Calculated properties

| compound | space group | system | method | remark | result |
|---|---|---|---|---|---|
| Am₂YO₆ | Immm | - | r²SCAN | - | reflection dip wavelength λ_dip 550 nm; dip reflectance 11 % |
| CaC2-type LuC₂ | - | - | revPBE+D3 | - | atomic volume 12 A^3/atom |
| GaNb₃C₂ | P6₃/mmc | - | r²SCAN | - | Drude plasma frequency 2.46 eV; v_F,rms 3.38 ×10⁵ m/s; ρ_0 × λ 30.3 ×10⁻¹⁶ Ω m²; lowest plasma frequency ω_p 1.90 eV; largest intraband plasma frequency 2.70 eV; resistivity–mean free path product along the best axis 25.2 ×10⁻¹⁶ Ω m² |
| TcLi₂F₆ | P4₂/mnm | - | r²SCAN | - | E(VB) − E(VB−1) in the spin channel of the valence-band maximum 0.07 eV |
| Ga4AlSb5 | R3m | electrons | HSE06 + SOC | - | thermoelectric power at 300 K and a carrier density of 1e+18 cm⁻³ -177 μV/K; thermoelectric power at 300 K and a carrier density of 1e+19 cm⁻³ -149 μV/K; thermoelectric power at 300 K and a carrier density of 1e+20 cm⁻³ -80 μV/K |
| amorphous Hf50Al39Si11 oxynitride with 13% N | - | - | r2SCAN+rVV10 | a learned potential made the glass; this method failed its lab check; its conductivities tend to be low | κ_AF at 600 K 0.998 W/m·K |
| Sn₄Ca₂₃NaO₃₂ | Cmmm | - | r2SCANh | - | ρ 3.73 g/cc; energy relative to the most stable decomposition products 40 meV atom⁻¹ |
| Al₄WTi₅ | P4/mmm | - | r²SCAN | - | net spin moment 0.0 Bohr magnetons per atom |
| Mg₂CaSrSi₂ | P-3m1 | - | r²SCAN | - | G 34.2 GPa; tensile modulus 81.8 GPa; Poisson ratio 0.20; ρ 2.63 g/cc; bulk modulus (K) 41.0 GPa; universal anisotropy 0.90 |
| Sn₄NiCoLa₂ | Amm2 | - | r²SCAN | - | mean La Bader volume 23.9 Å³; mean Co Bader volume 16.8 Å³; mean Ni Bader volume 16.7 Å³; mean Sn Bader volume 27.2 Å³ |
| Pb4SnSe5 | R-3m | - | r2SCAN+rVV10 shifted to the HSE06 gap | - | RI at 589 nm (polarization ⊥ c) 5.53; RI at 589 nm (along c) 5.51 |
| P₂TeS₆ | R3 | As_S center, site 9b at 0 0.68 0.14, in the growth that favours it most | r2SCAN+rVV10 with HSE06 band edges | - | formation energy at the VBM for charge state -1 2.46 eV |